Simulation summary

Calculations on TiSiO4 (Pmmm, No. 47) (under biaxial strain of -1% in the (001) plane) with rigid-ion Morse (force field) yield a volume of 9.3 Å³ per atom.
Calculations on Ta10ZrV (C2/m) with HSE06 yield a formation energy of 0.09 eV per atom.
Calculations on Ba2GeSe2S2 (P21/m, No. 11) (at the lattice parameters of Ba2SiSe2S2) with r2SCAN yield a calculated band gap of 2.13 eV.
Calculations on the Fm-3m CsH(100)/P-3m1 Ge2Sb2Te5(0001) interface with r2SCAN+rVV10 with HSE06 band edges yield a valence offset (film less substrate) of 0.0821 eV and a conduction offset (film less substrate) of 2.97 eV.
With r2SCAN, we obtain for Cu7Cd4As (Pnnm, No. 58) an interband ε2 (0.5 eV) of 98, an interband ε2 (0.75 eV) of 61, an interband ε2 (1 eV) of 48, an interband ε2 (1.25 eV) of 43, an interband ε2 (1.5 eV) of 34 and an interband ε2 (2 eV) of 21.
Calculations on Be2GeSiP4 (I-4, No. 82) with r2SCAN yield an energy above hull of 0.0 meV/atom, a cohesive energy of 4.11 eV/atom and a density of 2.95 g/cm³.
Calculations on sarcopside-type Fe3(PO4)2 (T/K = 300) with r2SCAN+U yield a median free path (heat carriers) of 34 nm, a median speed (heat carriers) of 3.0 km/s and a median lifetime (heat carriers) of 8.6 ps.
With r2SCAN, we obtain for CeCuOTe (P21/m, No. 11) an energy above hull of 14 meV/atom, a cohesive energy of 5.27 eV/atom, a density of 7.20 g/cm³ and a formation energy with spin-orbit coupling of -2.015 eV/atom.
Calculations on a zinc-on-copper substitution (Zn(Cu)) in AgCu2PS4 (Pmn21, No. 31) with HSE06 (remark: further charges may be stable) yield a transition level above valence band (+1/-1) of 1.99 eV and a transition level below conduction band (+1/-1) of 0.44 eV.
Calculations on Ca4MgSi2N6 (Fddd, No. 70) (T/K = 300) with r2SCAN yield a frequency below which heat is carried in 100 nm grains (50%) of 171 cm-1 and a frequency below which heat is carried in 100 nm grains (90%) of 403 cm-1.
With r2SCAN shifted to the HSE06 gap, we obtain for KCa2NpO6 (R3, No. 146) a refractive index at long wavelengths of 1.92, an electronic permittivity of 3.69, a refractive index at 589 nm of 1.98, a birefringence at long wavelengths of 0.023, a birefringence at 589 nm of 0.025 and a Abbe number of 21.
Calculations on a hydrogen-on-nitrogen substitution (H(N)) (site 1 of 3) in HfNb2N3 (P-6m2, No. 187) (1 of 24 replaced) with PBEsol yield a substitution energy of 3.03 eV.
With r2SCAN+rVV10, we obtain for the Ba7B4S13 (010) surface (C2/c, No. 15) (S termination above 2 S) an outer atoms move out from slab middle (S) of -0.04 Å.
Calculations on Sc2CI2 (P-3m1, No. 164) with rev-vdW-DF2 yield a volume of 22.9 Å³ per atom.
With HSE06, we obtain for NaCl-type InP (under biaxial strain of -1% in the (110) plane) a lowest optical phonon at the zone centre (negative if imaginary) of 146.7 cm⁻¹.
With r2SCAN, we obtain for NbCo3NiAg (R3m) (at 6 GPa) a lattice constant a of 4.658 Å, a lattice constant c of 11.86 Å, a density of 9.753 g/cm³, a mean distance to the nearest neighbour of 2.463 Å, a shortest distance from Ni to its first shell of neighbours of 2.382 Å and a longest distance from Ni to its first shell of neighbours of 2.398 Å.
With r2SCAN, we obtain for Zr8CN2 (C2/m) a magnetic moment of 0.00 μB per atom.
Calculations on a magnesium-on-gallium antisite (Mg(Ga)) in MgGa2SiN4 (I-42m, No. 121) (at the chemical potential limit most favorable to the defect) with r2SCAN with HSE06 band edges (remark: further charges may be stable) yield a formation energy with Fermi level at valence band top (charge 0) of 1.99 eV and a formation energy with Fermi level at valence band top (charge -1) of 2.77 eV.
Calculations on Cu3Au(111) on a S-terminated 211 MAX-type Ti2SC(0001) substrate with r2SCAN+rVV10 yield a work of separation of 1.68 J/m², a work of adhesion (at most twice the metal's surface energy) of 1.68 J/m², a contact angle of 88 degrees and a spacing of 2.20 Å.
With r2SCAN+rVV10, we obtain for MgAl2Se4 (R-3m, No. 166) a magnetic moment of 0.00 μB per atom.
Calculations on NbTe (P63/mmc, No. 194) with AM05 yield an elastic Debye temperature of 329.4 K.
With r2SCAN with HSE06 band edges, we obtain for a vacancy on the sulfur sublattice (V(S)) in LaS2 (Pnma, No. 62) (direct coordinates 0.39 0.25 0.14, Wyckoff symbol 4c) a zero phonon line (electron capture at charge +2) of 0.79 eV and a classical barrier to nonradiative capture (electron capture at charge +2) of 0.00 eV.
Calculations on LiWSb2O8 (Cmmm, No. 65) with HSE06 yield a calculated least direct gap of 0.55 eV.
Calculations on CaSe2 (C2/c, No. 15) with HSE06 yield a formation energy of -1.37 eV per atom.
Calculations on YMgAlSe4 (Imma, No. 74) with r2SCAN+rVV10 yield an elastic constant (C11) of 114 GPa, an elastic constant (C12) of 37.4 GPa, an elastic constant (C13) of 49.3 GPa, an elastic constant (C22) of 112 GPa, an elastic constant (C23) of 53.9 GPa and an elastic constant (C33) of 93.9 GPa.
Calculations on Mo2Rh3Pt3 (P-6m2, No. 187) with r2SCAN yield a mean Bader charge (Mo) of 1.14 e, a mean Bader charge (Rh) of -0.23 e and a mean Bader charge (Pt) of -0.53 e.
Calculations on Ni6AsSe2 (P-62m, No. 189) with PBEsol yield a formation energy of -0.14 eV per atom.
With r2SCAN, we obtain for Mg2AgAu2 (C2/m, No. 12) a mean interband ε2 from 800 to 2500 nm of 28.
With r2SCAN+rVV10, we obtain for SrCa3Sn4O12 (Pm, No. 6) a density of 5.81 g/cm³, an energy above competing phases of 8 meV/atom and a cohesive energy of 5.40 eV/atom.
Calculations on Pb3SnGe4Te8 (Cm, No. 8) with r2SCAN+rVV10 yield a density of 7.05 g/cm³, an energy above competing phases of 41 meV/atom and a cohesive energy of 3.28 eV/atom.
With PBEsol, we obtain for Li2BaAu3 (Cmcm, No. 63) a formation energy of -0.55 eV per atom.
Calculations on amorphous Hf0.5Zr0.29Y0.21Ox with r2SCAN+rVV10 (remark: a learned potential made the glass; this method failed its lab check; its conductivities tend to be low) yield a Allen-Feldman thermal conductivity (600 K) of 1.02 W/(m K).